Calculated properties

Formula  Symmetry  Theory  Mean linear thermal expansivity α$_{V}$/3 at 300 K from HSE06 [×10⁻⁶ K⁻¹]  HSE06 average coefficient of linear thermal expansion between 300 and 1000 K [×10⁻⁶ K⁻¹]  HSE06-calculated mean Grüneisen constant at 300 K  Isochoric temperature derivative of pressure at 300 K from the HSE06 hybrid functional [MPa/K]
ZrVB$_{2}$O$_{6}$  R$\bar{3}$  hybrid HSE06, quasi-harmonic to first order  5.0  6.3  0.85  2.17